compound & space group & functional & electronic density of states near the Fermi level (within about 0.2 eV) [states/eV per atom] \\
\hline
orthorhombic RuNiCuAl3 & #38 & r2SCAN+rVV10 & 0.495 \\